Computed values

## HfO2 [C2/m]
r2SCAN results
energy above hull (E_hull): 121 meV atom⁻¹
cohesion energy: 7.70 eV per atom
theoretical density: 8.03 g/cm3
heat of formation with spin-orbit effects included: -3.677 eV per atom
experiment: HfO2 (monoclinic, P21/c): cohesive energy = 7.6959 eV per atom (0 K); HfO2 (phase not stated): density = 10.01 g/cm³, formation enthalpy = -271 kcal/mol (298 K)

## rhombohedral Ag2ReBr6 [R-3]
r²SCAN+rVV10 results
energy above hull (E_hull): 0.0 meV atom⁻¹
cohesion energy: 3.01 eV per atom
theoretical density: 6.06 g/cm3
heat of formation with spin-orbit effects included: -0.419 eV per atom

## monoclinic NaSn2VCl8 [P2/m]
r²SCAN+U+rVV10 results
energy above hull (E_hull): 62 meV atom⁻¹
theoretical density: 3.14 g/cm3
heat of formation with spin-orbit effects included: -1.363 eV per atom

## trigonal FrCu3SeS [P3m1]
r²SCAN+rVV10 results
energy above hull (E_hull): 46 meV atom⁻¹
theoretical density: 5.11 g/cm3
heat of formation with spin-orbit effects included: -0.505 eV per atom